First-principles data

Within r²SCAN, Ti₂FeIn in P4/mmm, tetragonal is found to have a cell volume V (4 atoms) of 65.84 Å³.

Within SCAN, TaAl in P3̄m1, trigonal is found to have a cell volume V of 67.26 Å³ and a number of atoms in the cell of 4.

Within r²SCAN, RhBi₄ in Im3̄m, cubic is found to have a cell volume V of 297.0 Å³, a number of atoms in the cell of 10 and a volume per atom of 29.70 Å³.

Within DFT-LDA, InAl₃P₃Sb in Pmm2, orthorhombic is found to have a cell volume V of 184.4 Å³ and a number of formula units Z of 1.